Compound & Symmetry & Functional & Remark & Magnetic moment per atom [Bohr magnetons per atom] \\
\hline
SrZnO2 & Cmcm & r2SCAN & - & 0.00 \\
SrTiO3 & R-3c & r2SCAN & - & 0.00 \\
U4CrSi3 & I4/mcm & r2SCAN & the magnetic order is undecided & 0.00 \\
SrPbZnI6 & P1 & r²SCAN+rVV10 & - & 0.00 \\
BeRh2O4 & Pnma & r2SCAN & - & 0.00 \\
Ca2AsCl & R-3m & HSEsol & - & 0.00 \\
Hg2Nb2O7 & Ima2 & r2SCAN & - & 0.00 \\
CsVF3 & P6_3/mmc & r²SCAN+U & - & 0.00 \\
Sr4ZnBeIr2O12 & P-1 & r2SCAN & - & 0.00 \\
VAs2 & Immm & r²SCAN+rVV10 & - & 0.00 \\
CuAl3 & P4/mmm & r²SCAN+rVV10 & - & 0.00 \\
1T-SnSe2 & P-3m1 & r²SCAN+rVV10 & - & 0.00 \\
Pd3AsSe5 & P31m & r2SCAN & - & 0.00 \\
ordered Au3Se0.5S1.5 & Cm & r²SCAN+D4 & - & 0.00 \\
Mn2WO6 & P4_2/mnm & r²SCAN+rVV10 & - & 0.00 \\
AgTi2S4 & C2/c & r2SCAN & - & 0.00 \\